DFT results

Calculations on SnZnCu2Te2Se2 in C2, no. 5 with HSEsol yield a unit cell volume of 402.2 Å³ and a number of formula units Z of 2. Calculations on ordered V3As0.5P0.5 in Pm-3, no. 200 with SevenNet-0 (machine-learned potential) yield a unit cell volume (8 atoms) of 104.4 Å³. Calculations on CdPt3 in R-3m, no. 166 with HSE06 yield a unit cell volume (hexagonal axes) of 191.6 Å³ and a number of formula units Z of 3. With r2SCAN, we obtain for Pt5CdAs in P4/mmm a unit cell volume of 114.5 Å³ and a number of formula units Z of 1. With r2SCAN, we obtain for Be3Rh in P63/mmc, no. 194 a unit cell volume of 74.64 Å³, a number of atoms in the cell of 8 and a volume per atom of 9.330 Å³. Calculations on SnCSi10 in Cm, no. 8 with GFN1-xTB (tight binding) yield a unit cell volume of 488.5 Å³, a number of atoms in the cell of 24 and a volume per atom of 20.35 Å³. Calculations on Pt15HfMg4 in P4/mmm, no. 123 with r2SCAN yield a unit cell volume (20 atoms) of 306.8 Å³. Calculations on ordered CdS0.75Te0.25 in P-4m2, no. 115 with PET-OMat-S (machine-learned potential) yield a unit cell volume of 227.9 Å³ and a number of atoms in the cell of 8. With r2SCAN, we obtain for Nb7C2 in I4/mmm, no. 139 a unit cell volume (18 atoms) of 274.9 Å³ and a volume per atom of 15.27 Å³. With r2SCAN, we obtain for PbS3 in P21/m, no. 11 a unit cell volume (Z = 2) of 218.5 Å³ and a volume per atom of 27.31 Å³. Calculations on beta-iron(II) sulphate with optB86b-vdW yield a unit cell volume of 283.0 Å³ and a number of atoms in the cell of 24. With PBE, we obtain for AlScY2O6 in P4/mmm, no. 123 a unit cell volume (10 atoms) of 115.6 Å³ and a volume per atom of 11.56 Å³. Calculations on CsInTeCl6 in F-43m with rev-vdW-DF2 yield a unit cell volume (Z = 4) of 1075 Å³ and a volume per atom of 29.86 Å³. Calculations on cubic diamond (carbon) with RPBE yield a unit cell volume (8 atoms) of 46.70 Å³. With r2SCAN, we obtain for InRh6V in P4/mmm, no. 123 a unit cell volume (Z = 1) of 114.1 Å³. Calculations on Ti8O11 in P1, no. 1 with r2SCAN+U yield a unit cell volume (19 atoms) of 207.5 Å³.